DFT results

## ZrHfZn (space group I4mm)
N12 results
unit cell volume (Z = 2): 117.6 Å³
volume per atom: 19.59 Å³

## Ag$_5$BiSe$_4$ (space group Cmc2$_1$)
r²SCAN+D4 results
unit cell volume (40 atoms): 926.0 Å³

## AlMo (space group C2/m)
r2SCAN results
unit cell volume: 182.5 Å³
number of atoms in the cell: 12

## hexagonal diamond silicon (space group P6$_3$/mmc)
PBEsol results
unit cell volume (4 atoms): 80.20 Å³
volume per atom: 20.05 Å³

## FeRhAs (space group Pnma)
r2SCAN results
unit cell volume (Z = 4): 164.8 Å³
volume per atom: 13.73 Å³

## cadmium telluride (space group P6$_4$22)
PET-MAD-S 1.6 (machine-learned potential) results
unit cell volume (6 atoms): 188.2 Å³
volume per atom: 31.37 Å³

## AcGaF6 (space group R-3m)
r2SCAN results
unit cell volume (hexagonal axes, Z = 3): 306.7 Å³

## InGaAl2P4 (space group #115)
PBE results
unit cell volume: 177.0 Å³
number of formula units Z: 1

## SnGeSi4O12 (space group C2)
SevenNet-l3i5 (machine-learned potential) results
unit cell volume (Z = 2): 510.7 Å³
volume per atom: 14.19 Å³

## MgCdZn2O4 (space group Pm)
SevenNet-l3i5 (machine-learned potential) results
unit cell volume (8 atoms): 107.3 Å³

## MgLaScIn (space group Imm2)
MACE-MPA-0 (machine-learned potential) results
unit cell volume: 214.0 Å³
number of formula units Z: 2
volume per atom: 26.75 Å³

## Na2MgZnP2 (space group Ibam)
r²SCAN+rVV10 results
unit cell volume (24 atoms): 472.1 Å³
volume per atom: 19.67 Å³

## CePd4Sb12 (space group Im-3)
r2SCAN results
unit cell volume: 874.1 Å³
number of atoms in the cell: 34

## Ti$_6$RuTeSe (space group P-62m)
r2SCAN results
unit cell volume (Z = 2): 304.9 Å³
volume per atom: 16.94 Å³

## AgMg$_2$InSe$_4$ (space group Pmn2$_1$)
r2SCAN results
unit cell volume (Z = 2): 435.4 Å³

## Ba2CuTeO6 (space group #12)
revPBE results
remark: it relaxed far from the starting structure
unit cell volume (Z = 4): 632.0 Å³

## YNb$_3$O$_6$ (space group P6$_3$/mcm)
r2SCAN results
unit cell volume (Z = 2): 255.2 Å³
volume per atom: 12.76 Å³

## CaMgAl4 (space group F-43m)
r2SCAN results
unit cell volume (24 atoms): 477.3 Å³

## Zr$_2$AlN MAX phase
r²SCAN+rVV10 results
unit cell volume (8 atoms): 130.5 Å³

## NaSrPuCl$_6$ (space group P-31c)
r²SCAN+U results
unit cell volume: 539.6 Å³
number of atoms in the cell: 18

## CuIn$_2$PS$_2$ (space group I-4m2)
PBEsol results
unit cell volume: 267.4 Å³
number of atoms in the cell: 12

## PbGeSeO$_6$ (space group P312)
PBEsol results
unit cell volume (9 atoms): 115.3 Å³
volume per atom: 12.81 Å³

## monoclinic zinc tungstate
optB88-vdW results
unit cell volume (Z = 2): 134.4 Å³
volume per atom: 11.20 Å³

## chalcopyrite lithium gallium selenide
r2SCAN results
unit cell volume (Z = 4): 373.3 Å³